Calculated properties

Formula & Symmetry & System & experiment & Functional & Remark & Result \\
\hline
AgAlCr$_{4}$Se$_{8}$ & F$\bar{4}$3m, no. 216 & - & - & r²SCAN & without LO-TO splitting & ω$_{max}$(Γ) 321 1/cm \\
CsNaMnCl$_{4}$ & P2$_{1}$/m, no. 11 & - & - & r2SCAN+U+rVV10 & - & calculated minimum direct energy gap 4.63 eV \\
CaPd$_{4}$ & I4/m, no. 87 & - & - & r²SCAN & - & N_3d(E$_{F}$) of Ca in states/(eV·Ca atom) 0.047; N_4d(E$_{F}$) of Pd in states/(eV·Pd atom) 0.37 \\
Y$_{6}$MnGe$_{2}$S$_{14}$ & P3, no. 143 & - & - & r²SCAN & - & elastic tensor component C$_{11}$ 120 GPa; elastic tensor component C$_{12}$ 40.9 GPa; elastic tensor component C$_{13}$ 55.7 GPa; elastic tensor component C$_{33}$ 62.4 GPa; elastic tensor component C$_{44}$ 44.6 GPa; elastic tensor component C$_{14}$ -2.3 GPa \\
cubic TiN(100)/cubic AuZn(100) interface, lattice match 4 & - & - & - & r2SCAN+rVV10 & - & interfacial work of separation 1.48 J/m2; shortest distance across the interface 2.49 Å; contact potential V$_{c}$ -2.22 eV \\
Sr$_{2}$PtAu & Amm2, no. 38 & - & - & r²SCAN & - & number of 5d electrons per platinum atom in filled states 9.5; band center ε_5d − E$_{F}$ of occupied Pt states -2.50 eV; number of 5d electrons per gold atom in filled states 9.8; band center ε_5d − E$_{F}$ of occupied Au states -4.87 eV \\
YPt$_{2}$Al & P6$_{3}$/mmc, no. 194 & - & - & r²SCAN & - & elastic tensor component C$_{11}$ 213 GPa; elastic tensor component C$_{12}$ 129 GPa; elastic tensor component C$_{13}$ 94.3 GPa; elastic tensor component C$_{33}$ 184 GPa; elastic tensor component C$_{44}$ 56.9 GPa \\
SrBi$_{2}$O$_{4}$ & C2/m, no. 12 & Bi-on-Sr antisite defect (Bi$_{Sr}$), in the growth regime where the defect forms most readily & - & r2SCAN+rVV10 with HSE06 band edges & further charges may be stable & formation energy with the Fermi level at midgap -0.36 eV \\
Ca3Th2HfAs6 & C2/m & - & - & r2SCAN+rVV10 & - & Hf–As nearest-neighbor distance 2.79 Å; Th–As nearest-neighbor distance 2.95 Å; Ca–As nearest-neighbor distance 2.96 Å \\
Ba$_{2}$PtZn$_{3}$Ge$_{4}$ & P$\bar{4}$m2, no. 115 & - & - & r²SCAN & - & volume per atom 21 Å³/atom \\
K$_{2}$SrBe$_{2}$F$_{8}$ & R$\bar{3}$m, no. 166 & conduction-band electrons & - & HSE06 + SOC & - & thermopower at room temperature for a doping level of 1e+18 cm⁻³ -419 μV/K; thermopower at room temperature for a doping level of 1e+19 cm⁻³ -227 μV/K; thermopower at room temperature for a doping level of 1e+20 cm⁻³ -76 μV/K \\
Y3IrAl3SnGe & P-6 & - & - & r²SCAN & - & Fermi-level density of states g(E$_{F}$) in the presence of SOC 0.24 per eV per atom \\
Sr2ZnGa2 & C2/m & (010) surface, 7.1 Å film & - & MACE-MPA-0 (machine-learned potential) & - & surface energy 0.7 J/m2 \\
B2 RhBe & - & - & density 9.036 g/cm³ (X-ray density) & r²SCAN & - & shear modulus of elasticity 113 GPa; Young's modulus of elasticity 290 GPa; Poisson's ratio 0.29; density ρ 8.80 g/cm^3; bulk modulus (K) 226 GPa; universal anisotropy index (5G_V/G$_{R}$ + K$_{V}$/K$_{R}$ − 6) 0.11 \\
Ba2CuO2F & R-3m & - & - & HSE & - & calculated E$_{g}$ 3.9 eV \\
tetragonal ZnSnAs$_{2}$(100)/cubic CdS(100) interface, lattice match 2 & - & - & - & r2SCAN+rVV10 & - & minimum film–substrate interatomic distance 2.36 Å \\